DFT results

crystal; space group; theory; remark; result
monoclinic PdPS; C2/c; GGA-PBE; -; unit cell volume (Z = 8) 494.9 Å³
orthorhombic Sc4BiS2; Pnma; r²SCAN+rVV10; -; "unit cell volume 576.0 Å³; number of atoms in the cell 28"
trigonal Ga4N3P; P3m1; BEEF-vdW; -; "unit cell volume 111.4 Å³; number of formula units Z 1"
HgIn2; I4/mmm; GGA-PBEsol; -; unit cell volume (6 atoms) 147.2 Å³
tetragonal TiNi2Al5; I4/mmm; SG4; -; "unit cell volume 218.3 Å³; number of atoms in the cell 16; volume per atom 13.64 Å³"
tetragonal MgAs2; I4122; GGA-PBEsol; -; unit cell volume (12 atoms) 284.0 Å³
rhombohedral BaMgSbCl; R-3m; r²SCAN+rVV10; -; "unit cell volume (hexagonal axes) 772.6 Å³; number of atoms in the cell 24"
fcc In; -; GGA-PBEsol; -; "unit cell volume 102.4 Å³; number of atoms in the cell 4"
tetragonal Ce4TeSe3F4; I4mm; GGA-PBEsol; -; "unit cell volume (Z = 2) 472.7 Å³; volume per atom 19.70 Å³"
AlTaO4; P2/c; r²SCAN+rVV10; -; unit cell volume (Z = 2) 119.6 Å³
trigonal ScBSb2; P3m1; LDA; -; "unit cell volume 87.80 Å³; number of atoms in the cell 4"
triclinic Li31Mg8Mn7N28; P1; r²SCAN; -; "unit cell volume 737.0 Å³; number of atoms in the cell 74; volume per atom 9.960 Å³"
In2Ga2Se3S; Fmm2; MACE-MPA-0 (machine-learned potential); -; "unit cell volume 860.4 Å³; number of formula units Z 4"
rhombohedral In4Ga3P3As4; R3m; PBE0; -; "unit cell volume (hexagonal axes) 1043 Å³; number of formula units Z 3"
orthorhombic HfTiCN; Pmn21; r²SCAN+D3(BJ); -; "unit cell volume 91.31 Å³; number of formula units Z 2"
antifluorite Li2Se; Fm-3m; MACE-MPA-0 (machine-learned potential); -; "unit cell volume (12 atoms) 221.4 Å³; volume per atom 18.45 Å³"
Ga3PSb2; Imm2; GGA-PBE; -; "unit cell volume 319.4 Å³; number of atoms in the cell 12"
orthorhombic Pb3S2Se; Cmcm; GGA-PBE; doubtful: the cells may differ in a second way, such as a distortion that only some of them made, so their differences needn't come from the stated change; "unit cell volume 674.5 Å³; number of atoms in the cell 24"
V2CP2; C2/m; r²SCAN+D3(BJ); -; unit cell volume (10 atoms) 113.1 Å³
orthorhombic ScTaB2; Pmn21; GGA-PBEsol; -; unit cell volume (Z = 2) 94.63 Å³
monoclinic In3PuS6; P21/m; r²SCAN; -; "unit cell volume 442.4 Å³; number of formula units Z 2; volume per atom 22.12 Å³"
monoclinic InGaAl2Sb4; Pm; PET-MAD-S 1.6 (machine-learned potential); -; "unit cell volume 245.4 Å³; number of formula units Z 1"
tetragonal Rb2AgVSe4; P42/nnm; r²SCAN+rVV10; -; unit cell volume (Z = 2) 457.6 Å³
Pd2Ga3; P-3m1; rMS-RPBEl; -; unit cell volume (5 atoms) 81.31 Å³